Simulation summary

| Compound | Space group | Theory | n-type doping limit below the conduction band minimum [eV] | p-type pinning level E_pin − E_VBM [eV] |
|---|---|---|---|---|
| Sr3AlSb3 | Cmce | the study of doping limits (r2SCAN+rVV10, against HSE06's band edges) | -0.104 | -0.09 |